CuIr [Pmmn, no. 59] by PBEsol -> lowest zone-center optical phonon frequency (negative if imaginary) 100.3 cm^-1, electron-phonon mass enhancement parameter λ 0.383, electron mean free path at room temperature 5.455 nm